Simulation summary

SrZnSn (P63/mmc), electrons by HSE06 + spin-orbit coupling => Seebeck coefficient at 600 K (doping 1e+18 per cm³) -27 μV/K, Seebeck coefficient at 600 K (doping 1e+19 per cm³) -30 μV/K, Seebeck coefficient at 600 K (doping 1e+20 per cm³) -58 μV/K, Seebeck coefficient at 600 K (doping 1e+21 per cm³) -107 μV/K